Task: estimate the r2SCAN result for Y4N2S3 (space group R-3m).
Answer: total magnetic moment 0.00 μB/formula unit